Calculated properties

When trigonal Al2UO6 (P-31m) is calculated with Slack's formula on r²SCAN's elastic constants, the lattice thermal conductivity at 300 K from the Slack model is 16.2 W/m-K. When monoclinic V2O5 (C2/m) is calculated with Slack's formula on r²SCAN+rVV10's elastic constants, the lattice thermal conductivity at 300 K from the Slack model is 2.0 W/m-K. As measured, V2O5 (Pmmn) has a thermal conductivity of 4.4 W/(m K) (298 K).